DFT results

orthorhombic Ga2InAlAs3Sb (Amm2, no. 38), (001) plane strained biaxially by +4.5%; PET-MAD-S 1.6 (machine-learned potential); frequency of the lowest Γ-point optical mode (negative values denote imaginary frequencies) 45.32 cm⁻¹
triclinic Bi3SbS4Br4 (P1, no. 1), (100) plane strained biaxially by +2.4%; r²SCAN+D3(BJ); frequency of the lowest Γ-point optical mode (negative values denote imaginary frequencies) 35.69 cm⁻¹
cubic BAs (F-43m), +3% uniaxial strain along [001]; PBEsol+D3; frequency of the lowest Γ-point optical mode (negative values denote imaginary frequencies) 683.4 cm⁻¹
tetragonal Ti-Zr-Rh compound Ti2ZrRh (P4/mmm, no. 123); vdW-DF3-opt2; frequency of the lowest Γ-point optical mode (negative values denote imaginary frequencies) 127.5 cm⁻¹
Al2ZrN2 (R-3m); r²SCAN+D3(BJ); frequency of the lowest Γ-point optical mode (negative values denote imaginary frequencies) 180.4 cm⁻¹
NaGeP (P63mc); PET-OMAD-S (machine-learned potential); frequency of the lowest Γ-point optical mode (negative values denote imaginary frequencies) 50.33 cm⁻¹
trigonal Cu-Au-Ag-In compound CuAu2AgIn (P3m1, no. 156); HSE06 hybrid DFT; frequency of the lowest Γ-point optical mode (negative values denote imaginary frequencies) 41.86 cm⁻¹
BaCu2HfTe4 (I222); PET-OMAD-S (machine-learned potential); frequency of the lowest Γ-point optical mode (negative values denote imaginary frequencies) -54.45 cm⁻¹